Computed values

Fd-3m PrPt2(100) on P4/nmm BaHCl(001) was studied in r2SCAN+rVV10 with HSE06 band edges (remark: this method failed a lab check: a barrier's change between two metals on one substrate; 4f levels left out), where its φ_Bn equals 1.17 eV and its φ_Bp equals 3.26 eV.
Fe6Ga2Al (space group C2/m, monoclinic) (double counting: fixed, bands: r2scan, kelvin: 600) was studied in r2SCAN+DMFT at 600 K with a fixed double counting, where its relative DMFT spectral weight of the magnetic ions at the poorer gap edge (taken as 0 for no gap or a gap set by a wide band) equals 0.00 % and its average long-lived magnetic moment of the Fe atoms from DMFT equals 1.63 μB.
Within r²SCAN, V8Re (space group I4/mmm) is found to have a mean atomic volume of 13.4 Å³ per atom.
TiNb2Ge6 (space group C222, orthorhombic) was studied in r²SCAN, where its unscreened plasma frequency equals 3.62 eV, its RMS Fermi velocity equals 5.98 ×10⁵ m/s, its ρλ equals 24.0 ×10⁻¹⁶ Ω m², its smallest intraband plasma frequency equals 3.41 eV, its max. plasma freq. equals 3.97 eV and its product of resistivity and electron mean free path along the most favourable axis equals 22.4 ×10⁻¹⁶ Ω m².
Within HSE06 with spin–orbit coupling, holes in La2Mo2O9 (space group P1, triclinic) (remark: The holes are so heavy that they may hop rather than move in bands, which the calculation assumes) is found to have a thermoelectric power at room temperature and a carrier density of 1e+18 cm⁻³ of 743 μV K⁻¹, a thermoelectric power at room temperature and a carrier density of 1e+19 cm⁻³ of 545 μV K⁻¹, a thermoelectric power at room temperature and a carrier density of 1e+20 cm⁻³ of 347 μV K⁻¹ and a thermoelectric power at room temperature and a carrier density of 1e+21 cm⁻³ of 152 μV K⁻¹.
Ga2Al2N3P (space group Cm) was studied in r²SCAN (remark: without LO-TO splitting), where its highest Γ-point phonon frequency equals 676 cm⁻¹.
Ga5P3Te3 (space group Pmm2, orthorhombic) (temp. 300 K) was studied in r2SCAN+rVV10, where its intragrain lattice thermal conductivity along a for a grain size of 100 nm equals 8.0 W m⁻¹ K⁻¹, its grain-interior phonon thermal conductivity parallel to b at 100 nm grain size equals 2.9 W m⁻¹ K⁻¹ and its c-axis lattice thermal conductivity of a single 100 nm grain equals 3.2 W m⁻¹ K⁻¹.
Ca3Ni8Ag (space group R3m, rhombohedral) was studied in r²SCAN, where its mean atomic volume equals 14.4 Å³ per atom.
HfFe2 (space group Fd-3m) (spins parallel) was studied in HSE06, where its maximum site-projected spin moment equals 2.729 μB.
Within r2SCAN+D3(BJ), a sheet of ZrW2O8 (space group P-3m1, trigonal) (N = 2 layers) is found to have a cleavage energy E_cl of 0.56 J m⁻².
Within HSE06, Cu6V2S4TeSe3 (space group Cm) (+0.5% biaxial strain in the (001) plane) is found to have a calculated minimum direct band gap of 1.813 eV.
Within r2SCAN with HSE06 band edges, antimony incorporated on the germanium sublattice in olivine-type Mg2GeSe4 is found to have a PL band width W(300 K) for hole capture by the 0 state of 0.36 eV.
the CdAlSbTe(11-20) surface (space group R3m, rhombohedral) was studied in r²SCAN, where its surface ionization potential (IP) equals 5.29 eV.
D022 TaAl3 (space group I4/mmm) (at 300 K) was studied in r²SCAN (remark: metallic, and in good metals electrons carry most of the heat; the lattice part leaves out scattering by electrons, so may be too high), where its κ_el at room temperature from the Wiedemann–Franz relation equals 30 W m⁻¹ K⁻¹, its lattice thermal conductivity along the a axis equals 27 W m⁻¹ K⁻¹, its κ_L,b equals 27 W m⁻¹ K⁻¹ and its c-axis phonon thermal conductivity k_ph equals 17 W m⁻¹ K⁻¹. Measurements on it find a thermal conductivity of 11.4 W/(m K).
Within r2SCAN+rVV10, monolayer HfSe2 on Re(0001) is found to have an energy per unit area to separate the interface into unrelaxed slabs of 1.230 J m⁻², an interfacial separation d_int of 2.473 Å and a contact work function of 5.035 eV.
Within r²SCAN, Sr6YRh(BO3)6 (space group R-3) is found to have a nearest-neighbour bond length d(B–O) of 1.36 Å, a nearest-neighbour bond length d(Rh–O) of 2.06 Å, a nearest-neighbour bond length d(Y–O) of 2.27 Å and a nearest-neighbour bond length d(Sr–O) of 2.55 Å.